Cu2MgSiTe4 (space group I-42m, No. 121) by r²SCAN with independent particles and HSE06's gap, where absorption reaches 1 per μm (remark: by direct transitions alone, 0.12 eV above the indirect gap) → absorption onset (α = 1 μm⁻¹) 1.68 eV
CaIr2GaAs (space group P4/nmm, No. 129) by r²SCAN → calculated E_g (with SOC) 0.00 eV